WC predicts that PtRu (#123) has a unit cell volume of 28.51 Å³ and a number of atoms in the cell of 2.
r2SCAN gives 2H-CoBaO<sub>3</sub> a cell volume (Z = 2) of 130.4 Å³.
PBEsol gives CaAg2SiS4 (I-42m) a unit cell volume (Z = 2) of 355.0 Å³ and a volume per atom of 22.19 Å³.
PBE gives BiIrLu (#216) a volume of the unit cell (12 atoms) of 291.8 Å³.